First-principles data

CdAl4SbAs2PSe (space group Pm, #6) by PET-OMAD-S (machine-learned potential) -> cell volume V (20 atoms) 486.9 Å³
In2Ga3BN6 (space group Pmm2, #25) by optB88-vdW -> cell volume V 144.9 Å³, number of formula units Z 1, volume per atom 12.08 Å³
Cu3IrAl8 (space group Pm-3m) by r2SCAN+SOC -> cell volume V 192.7 Å³, number of formula units Z 1
Sn2S3Te (space group P-3m1) by rVV10 -> cell volume V 314.2 Å³, number of formula units Z 2
NiB (space group P21/m, #11) by PBEsol -> cell volume V (4 atoms) 31.36 Å³, volume per atom 7.840 Å³
HgTe (space group P63mc) by PBEsol -> cell volume V (Z = 4) 277.1 Å³
Sc4Au3Zn (space group R-3m) by r2SCAN -> cell volume V (hexagonal axes) 461.0 Å³, number of formula units Z 3, volume per atom 19.21 Å³
Mg2C (space group Fm-3m) by LDA -> cell volume V 153.7 Å³, number of atoms in the cell 12
Na3AgPu2Se6 (space group C2/m, #12) by r2SCAN+rVV10 -> cell volume V (24 atoms) 597.4 Å³, volume per atom 24.89 Å³
Rb3BiF6 (space group R3, #146) by r2SCAN -> cell volume V (hexagonal axes, 30 atoms) 658.7 Å³
Ge2Si3 (space group Cm, #8) by GFN1-xTB (tight binding) -> cell volume V (20 atoms) 457.7 Å³, volume per atom 22.89 Å³
Bi4TeSe (space group P-3m1) by r2SCAN+D3(BJ) -> cell volume V 389.7 Å³, number of atoms in the cell 12, volume per atom 32.47 Å³
TaRh2B4 (space group Immm) by PBEsol -> cell volume V (14 atoms) 131.0 Å³
GaNbO4 (space group C2/m, #12) by PBEsol -> cell volume V 298.9 Å³, number of formula units Z 4
W2MoSi6 (space group Fmmm, #69) by r2SCAN -> cell volume V (Z = 4) 482.9 Å³, volume per atom 13.42 Å³
Li2SrMnCl6 (space group R3, #146) by r2SCAN+U -> cell volume V (hexagonal axes, Z = 3) 689.7 Å³
SnF4 (space group I-43m, #217) by PBEsol+D3 -> cell volume V (Z = 2) 130.4 Å³
ScMn4Si2 (space group P42/mnm, #136) by r2SCAN -> cell volume V 204.1 Å³, number of atoms in the cell 14
Ti2VC2Si (space group P-6m2, #187) by HSE06 -> cell volume V (12 atoms) 134.6 Å³
B4 MgSe by PET-MAD-S 1.6 (machine-learned potential) -> cell volume V 105.6 Å³, number of formula units Z 2
CoGa2 (space group P4/mmm) by optB88-vdW -> cell volume V 45.89 Å³, number of atoms in the cell 3
GaBNAs (space group Pmc21, #26) by PBEsol -> cell volume V 101.1 Å³, number of atoms in the cell 8, volume per atom 12.64 Å³
Cs2BrClF2 (space group P4/mmm, #123) by r2SCAN -> cell volume V (6 atoms) 176.3 Å³
Cs2TiBr4I2 (space group Immm, #71) by LDA -> cell volume V (Z = 2) 574.3 Å³, volume per atom 31.91 Å³